First-principles data

Ba2SrAs2 in P-3m1 by r2SCAN+rVV10 shifted to the HSE06 gap => refractive index n (λ → ∞) 2.86, high-frequency dielectric constant ε∞ 8.19, real part of the complex refractive index at 589 nm 3.20, zero-frequency electronic birefringence Δn(0) 0.129, birefringence at 589 nm 0.269, absorption threshold for vertical transitions at α = 1 μm⁻¹ 1.32 eV
Y3PtAgAuIn3 in P-6 by r2SCAN => wavelength of the reflectance dip 450 nm, reflectance at the dip 46 %